First-principles data

NbSiSb(101) slab in P4/nmm, 13.3 Å film / r2SCAN meta-GGA / density of states within about 0.2 eV of the Fermi level: 0.548 states/eV per atom
Li₄GeSe₄ in Cmcm / r2SCAN shifted to the HSE06 gap / refractive index at long wavelengths: 2.22 / electronic permittivity: 4.92 / refractive index at 589 nm: 2.36 / birefringence at long wavelengths: 0.044 / birefringence at 589 nm: 0.044 / onset of direct absorption at 1 per μm: 2.76 eV
RbBa2Cr2Cl11 in I4/mmm / HSE06 hybrid DFT / sizes of the largest moments within atomic spheres (Cr): 2.74 μB
ordered Hf₀.₅Zr₀.₅O₂ in Pc, defect pair of a Sr substitutional on Hf and a Mg substitutional on Hf (Sr_Hf–Mg_Hf), an ordered alloy / HSE06 hybrid DFT (remark: the host may rearrange around Mg_Hf–Sr_Hf(+1); the host may rearrange around Mg_Hf(+1); a lower state of Mg_Hf(+1) may be missing) / binding energy (positive if they attract) (Mg_Hf(+1) + Sr_Hf(0) → Mg_Hf–Sr_Hf(+1)): 1.35 eV
Hg₃As₂Br₂ in P1̄ / r2SCAN+rVV10 / mean Bader charge (Hg): 0.30 e / mean Bader charge (As): 0.02 e / mean Bader charge (Br): -0.47 e
LiNb₈O₁₀ in I4₁/amd / r2SCAN meta-GGA / mean Bader charge (Li): 0.91 e / mean Bader charge (Nb): 1.49 e / mean Bader charge (O): -1.29 e
YPd₂Ga₂ in I4/mmm / r2SCAN meta-GGA / plasma frequency: 6.32 eV / rms Fermi velocity: 7.12 ×10⁵ m/s / resistivity times mean free path: 9.24 ×10⁻¹⁶ Ω m² / lowest plasma frequency: 4.38 eV / highest plasma frequency: 7.09 eV / resistivity times mean free path along best axis: 7.27 ×10⁻¹⁶ Ω m²
WFeP in P2₁/m / r2SCAN meta-GGA / plasma frequency: 1.79 eV / rms Fermi velocity: 1.50 ×10⁵ m/s / resistivity times mean free path: 25.1 ×10⁻¹⁶ Ω m² / lowest plasma frequency: 1.51 eV / highest plasma frequency: 2.11 eV / resistivity times mean free path along best axis: 19.4 ×10⁻¹⁶ Ω m²
kesterite Cu₂ZnGeTe₄ / r2SCAN+rVV10 / field gradient's asymmetry (Te): 0.25
BiAsS3 in Pnma / r2SCAN+rVV10 shifted to the HSE06 gap / refractive index at 589 nm (along a): 4.19 / refractive index at 589 nm (along b): 4.96 / refractive index at 589 nm (along c): 4.26
CaNiIrP₂ in I4̄m2 / r2SCAN meta-GGA / quadrupole coupling size (Ni): 12.5 MHz / highest NQR line (Ni): 6.26 MHz / field gradient Vzz (P): 4.59 ×10²¹ V/m² / field gradient's asymmetry (P): 0.06
Nb₂CuSi₂ in P4/mbm / r2SCAN+rVV10 / shear modulus: 91.4 GPa / Young's modulus: 236 GPa
Cs₄As₂O₅ in Cm / r2SCAN+rVV10 / hole mass (at 6° from a): 1.9 m_e / hole mass (along b): 3.6 m_e / hole mass (at 6° from the normal to the ab plane): 4.3 m_e
HfRh in Pnma / r2SCAN meta-GGA / plasma frequency: 3.18 eV / rms Fermi velocity: 4.32 ×10⁵ m/s / resistivity times mean free path: 22.7 ×10⁻¹⁶ Ω m² / lowest plasma frequency: 2.62 eV / highest plasma frequency: 3.69 eV / resistivity times mean free path along best axis: 17.7 ×10⁻¹⁶ Ω m²
β-NaFeO2-type lithium indium diselenide, interstitial In (Inᵢ), in the growth that favours it most / r2SCAN+rVV10 with HSE06 band edges / formation energy with Fermi level at valence band top (charge +1): 0.00 eV / formation energy with Fermi level at valence band top (charge 0): 2.58 eV / formation energy with Fermi level at valence band top (charge -1): 4.70 eV
Ca₂Ru₂Si₂B in C2/m / r2SCAN meta-GGA / nearest neighbours (Ru–B): 1.93 Å / nearest neighbours (Ru–Si): 2.38 Å / nearest neighbours (Ca–B): 2.76 Å